Calculated properties

Q: What does DFT (r2SCAN) give for the (010) surface of MoTc4Si3 [C2/m]?
A: The work function φ is 4.6 eV.

Q: What does DFT-PBEsol give for a C_N center (4-fold site) in LaTaN2O [#42] (site fraction 1/12)?
A: The calculated energy of the lowest unoccupied state relative to the highest occupied state is 0.000 eV.

Task: estimate the DFT (r2SCAN) result for LaAgInGa2 [#119].
Answer: unsigned quadrupole coupling constant (QCC) of Ga 5.07 MHz and highest pure quadrupole resonance frequency of gallium 2.54 MHz

Task: estimate the hybrid DFT (HSE06) result for K2Mn(SO4)F3 [Pbcn].
Answer: calculated band gap 3.6 eV

Q: What does EAM (force field) give for AuAg6 [#166]?
A: The mean atomic volume is 18 Å^3/atom.

Task: estimate the r²SCAN+U result for Bi2NiTcO6 [#14].
Answer: electron density-of-states effective mass 0.48 mₑ, electron effective density of states (Nc) at 300 K 8.3e+18 cm⁻³, energy separation to the next conduction band of the same spin 0.13 eV, separation between the spin-up and spin-down conduction band minima 0.73 eV, effective mass (holes) 1.9 mₑ and hole DOS mass mdh 2.4 mₑ

Task: estimate the DFT (r2SCAN) result for Ca3Cu2In3 [#12].
Answer: modulus of elasticity in shear 20.5 GPa, tensile modulus 53.1 GPa, Poisson ratio 0.29, volumetric mass density 5.01 g/cc, bulk modulus 41.6 GPa and universal elastic anisotropy index 2.4

Q: What does DFT (r2SCAN) give for CaLaRh4Sn2 [#187]?
A: The unsigned quadrupole coupling constant (QCC) of La is 61.2 MHz, the highest pure quadrupole resonance frequency of lanthanum is 13.1 MHz, the Vzz at the Sn nucleus is 16.1 ×10²¹ V/m² and the (Vxx − Vyy)/Vzz at the Sn site is 0.00.

Task: estimate the DFT-PBEsol result for Ag2Pt3Zn [#123].
Answer: heat of formation -0.2 eV atom⁻¹

Task: estimate the r²SCAN + spin-orbit coupling result for conduction-band electrons in Zr3O3N2 [#8].
Answer: max. power factor/τ (T = 300 K) 9.7 ×10¹⁰ W/(m K² s), max. power factor/τ (T = 600 K) 29 ×10¹⁰ W/(m K² s) and max. power factor/τ (T = 900 K) 45 ×10¹⁰ W/(m K² s)

Task: estimate the r²SCAN+rVV10 with HSE06 band edges result for a Si_i center in 2H-WSe2 (remark: further charges may be stable).
Answer: zero-phonon line for hole capture in charge state -1 0.77 eV, relaxation energy E_rel (hole capture, initial charge -1) 0.51 eV, avg. phonon energy (h⁺ capture at q = -1) 9 meV, Huang–Rhys factor (lower bound) for hole capture in the -1 charge state 55.4 and classical barrier for nonradiative hole capture in charge state -1 0.03 eV

Q: What does B3LYP give for CsCl-type ScPt?
A: The lattice parameter along the a axis is 3.324 Å.
Experiment gives it a = 3.268 Å (CsCl type).

Task: estimate the DFT (r2SCAN) result for Ba3Ga2Ge3 [#63].
Answer: reflectivity (450 nm) 51 %, reflectivity (550 nm) 48 %, reflectivity (633 nm) 46 % and reflectivity (650 nm) 45 %

Q: What does r²SCAN+rVV10 give for ZnInSb [#62]?
A: The Zn 3d partial density of states at the Fermi level per eV per Zn atom is 0.003, the In 5s partial density of states at the Fermi level per eV per In atom is 0.025, the In 5p partial density of states at the Fermi level per eV per In atom is 0.072, the Sb 5s partial density of states at the Fermi level per eV per Sb atom is 0.012 and the Sb 5p partial density of states at the Fermi level per eV per Sb atom is 0.099.

Task: estimate the LAK result for B20 RuGe.
Answer: heat of formation -0.3 eV atom⁻¹

Q: What does DFT-PBEsol give for PtNiCu3(010) surface [#44] (5.3-Å-thick slab)?
A: The density of states within about 0.2 eV of the Fermi energy is 1.007 states/eV per atom, the DOS spin polarization near EF is -38.15 % and the highest spin moment of any atom is 0.537 μ_B.

Q: What does r²SCAN shifted to the HSE06 gap + spin-orbit coupling give for K4TlBr5 [I4/m]?
A: The refractive index in the long-wavelength limit is 1.75, the high-frequency dielectric constant ε∞ is 3.06, the RI at 589 nm is 1.80, the birefringence in the long-wavelength limit is 0.030, the Δn(589 nm) is 0.046 and the Abbe coefficient is 20.

Q: What does hybrid DFT (HSE06) give for EuF3 [Pnma]?
A: The calculated direct gap Eg^dir is 4.98 eV.

Q: What does r²SCAN with HSE06 band edges give for a N_O center in modified spinel Mg2SiO4 (Wyckoff position 8h (0, 0.01, 0.26))?
A: The transition level ε(0/−1) measured from the VBM is 3.01 eV and the transition level ε(0/−1) measured down from the CBM is 3.62 eV.

Task: estimate the DFT-PBEsol result for Ga5N2P2As [#44].
Answer: lowest ω_opt(Γ) (< 0 if imaginary) 67.65 cm⁻¹

Q: What does r²SCAN+rVV10 give for NaYCl4 [#13]?
A: The electron density-of-states effective mass is 3.0 mₑ, the electron effective density of states (Nc) at 300 K is 1.3e+20 cm⁻³, the energy offset of the second conduction band from the first is 0.00 eV, the effective mass (holes) is 5.1 mₑ, the hole DOS mass mdh is 8.4 mₑ and the hole effective density of states (Nv) at 300 K is 6.1e+20 cm⁻³.

Task: estimate the r²SCAN+rVV10 result for CaHfBi2 [#166].
Answer: bulk modulus K 56 GPa

Task: estimate the DFT (r2SCAN) result for KNbO3 [#148].
Answer: static k value 12
In experiments on KNbO3 (perovskite, Amm2), the static permittivity is 700 (298 K).

Task: estimate the DFT (r2SCAN) result for Ca2Rh3Sb [#166].
Answer: width of the hyperbolic region 0.00 eV and mean interband ε″ (800–2500 nm) 41